Q: What does DFT-r2SCAN give for RbMoSbO6 [Ima2] (temperature: 300)?
A: The lattice thermal conductivity along c at 300 K by the Boltzmann equation in r2SCAN is 1.70 W/(m K).